compound, space group, method, remark, result
Ba2O6SnTi, #25, SevenNet-l3i5 (machine-learned potential), -, unit cell volume (10 atoms) 140.4 Å³
PbB2ZrS3O3, P1, DFT-HSE06, -, unit cell volume 179.0 Å³; number of formula units Z 1
MgGaGe, P4/nmm, DFT-PBE, -, unit cell volume (Z = 2) 123.1 Å³; volume per atom 20.51 Å³
Ge2NiPd, #99, SevenNet-l3i5 (machine-learned potential), -, volume of the conventional unit cell (4 atoms) 59.14 Å³
AlO4RbSi, #173, DFT-PBEsol, -, conventional cell volume (14 atoms) 212.0 Å³; volume per atom 15.15 Å³
Cu2In2S3Se, #5, DFT-PBEsol, -, conventional cell volume (16 atoms) 344.4 Å³; volume per atom 21.53 Å³
Al6Sb4Te3, #44, r2SCAN+rVV10, -, conventional cell volume 1670 Å³; number of formula units Z 4; volume per atom 32.11 Å³
Be2S4SeZn3, #119, PBE0, -, unit-cell volume 362.7 Å³; number of atoms in the cell 20; volume per atom 18.13 Å³
CdClCsI2, #47, DFT-PBE, -, cell volume 196.4 Å³; number of atoms in the cell 5
Ge2IrNiPd2, #11, SevenNet-0 (machine-learned potential), -, cell volume V 178.3 Å³; number of formula units Z 2
bulk Janus 2H-MoSSe, -, GFN1-xTB (tight binding), doubtful: it relaxed to a cell whose proportions differ from the given one's by over 8%, unit-cell volume (Z = 2) 113.4 Å³; volume per atom 18.91 Å³
CuFeBr2I2, C2, DFT-PBEsol, -, unit cell volume (Z = 2) 378.0 Å³; volume per atom 31.50 Å³